Computed values

Q: What does r²SCAN give for CaZn2Al6 (space group P4/mmm, no. 123)?
A: The nearest neighbours (Zn–Zn) is 2.47 Å, the nearest neighbours (Zn–Al) is 2.60 Å, the nearest neighbours (Al–Al) is 2.84 Å and the nearest neighbours (Ca–Zn) is 3.10 Å.

Q: What does r2SCAN+rVV10 give for C10H16BrN3 (space group Cc, no. 9)?
A: The nearest neighbours (H–N) is 1.01 Å, the nearest neighbours (C–H) is 1.08 Å, the nearest neighbours (C–N) is 1.33 Å, the nearest neighbours (C–C) is 1.39 Å and the nearest neighbours (H–Br) is 2.40 Å.